GdRb3Br2Cl4 in C2, #5 was studied in r²SCAN+rVV10, where its energy above the convex hull equals 83 meV atom⁻¹, its cohesive energy E_c equals 3.79 eV/atom and its mass density equals 3.00 g/cm³.